Calculated properties

Ga₃PSb₂ (I4̄m2) (at a pressure of 0.5 GPa) was studied in HSE06, where its calculated direct gap E_g,dir equals 0.899 eV. La₂RhPt (Amm2) was studied in r2SCAN, where its bulk modulus B equals 86 GPa.